Calculated properties

compound & symmetry & method & electron DOS mass [m_0] & effective electron mass m$_n$* in the direction of lowest mass [m_0] & heaviest principal electron mass [m_0] & vertical energy gap from the conduction band edge to the next band up [eV] & density of states effective mass of holes m$_{dh}$ [m_0] & smallest principal effective mass of holes [m_0] \\
\hline
CsSnI$_3$ (cesium tin iodide) & P4/mbm, no. 127 & r2SCAN+rVV10 & 0.33 & 0.05 & 0.95 & 0.29 & 0.07 & 0.06 \\